Computed values

formula; symmetry; method; result
AgSn₂; I4/mmm, #139; r²SCAN+SOC; density of states within about 0.4 eV of the Fermi energy 0.377 states/eV per atom
Cu₆Zn₂Al; C2/m, #12; r2SCAN; "CIELAB lightness 83; CIELAB a* 13; colour coordinate b* 7; metric chroma C*ab 15"